Compound, Space group, System, Functional, Remark, Result
Ba3Au4, Immm, -, r2SCAN, "metallic, and in good metals electrons carry most of the heat", ratio of bulk to shear moduli (K/G) 2.39; longitudinal sound velocity 2.56 km/s; vt 1.33 km/s; average elastic wave velocity vm 1.49 km/s; Debye temperature (ΘD) 140 K; minimum lattice thermal conductivity κ_min 0.29 W/m-K
K2Mg3GeAs4, C222, -, r2SCAN+rVV10, -, E_hull 37 meV/atom; energy of cohesion 3.00 eV atom⁻¹; ρ_calc 3.36 g/cm3
ordered Ga0.5Al0.5N, Pmc2_1, -, r2SCAN, -, formation energy per atom -1.14 eV atom⁻¹
BaCaMgSbP, Cmc2_1, "V_P defect, defect formation energy minimized over growth conditions", r2SCAN+rVV10 with HSE06 band edges, -, defect formation energy of the +3 charge state for EF at the valence band edge 0.80 eV; defect formation energy of the +2 charge state for EF at the valence band edge -0.02 eV; defect formation energy of the +1 charge state for EF at the valence band edge 0.19 eV; defect formation energy of the 0 charge state for EF at the valence band edge 1.26 eV; defect formation energy of the -1 charge state for EF at the valence band edge 2.83 eV; defect formation energy of the -2 charge state for EF at the valence band edge 4.55 eV
YMg14Ga, P-6m2, -, r2SCAN, -, width of the hyperbolic region 0.00 eV; average imaginary part of the interband relative permittivity (800–2500 nm) 78
CdAlBiTe, Pmn2_1, -, r2SCANh, -, formation energy per atom -0.33 eV atom⁻¹
RaSe2F10, C2/c, -, r2SCAN+rVV10, -, principal component of the electric field gradient at the radium site -9.04 ×10²¹ V/m²; ηQ(Ra) 0.92; principal component of the electric field gradient at the selenium site -19.7 ×10²¹ V/m²; ηQ(Se) 0.10
ordered Mg3Al0.5Ga0.5, P4/mmm, -, PET-OMat-S (machine-learned potential), -, Hill shear modulus 18.38 GPa; Young's modulus (Voigt–Reuss–Hill average) 46.75 GPa; C11 52.28 GPa; C12 26.20 GPa; C13 24.29 GPa; C33 53.51 GPa